First-principles data

hexagonal PdSi<sub>2</sub>Zr<sub>6</sub> (P-62m); r²SCAN; unit cell volume (Z = 1): 179.8 Å³; volume per atom: 19.98 Å³
InS (P-6m2); PBE+D3(BJ); cell volume V: 209.8 Å³; number of formula units Z: 4; volume per atom: 26.22 Å³
monoclinic O<sub>6</sub>Si<sub>2</sub>Sn (C2); r²SCAN; unit cell volume: 252.8 Å³; number of formula units Z: 2
W3MoN4 (Fdd2); GGA-PBEsol; cell volume: 641.2 Å³; number of atoms in the cell: 64
chalcopyrite magnesium silicon diphosphide; r²SCAN+rVV10; unit cell volume: 331.6 Å³; number of formula units Z: 4; volume per atom: 20.73 Å³
tetragonal AlIn<sub>3</sub>P<sub>4</sub> (P-4m2); PET-OMAD-S+D3(BJ) (machine-learned potential); cell volume: 187.2 Å³; number of formula units Z: 1; volume per atom: 23.40 Å³
trigonal CGeSi<sub>2</sub> (P3m1); PET-OMAD-S (machine-learned potential); cell volume V (Z = 1): 59.90 Å³
orthorhombic CSi<sub>7</sub> (Pmm2); MEAM (force field); volume of the unit cell: 140.6 Å³; number of formula units Z: 1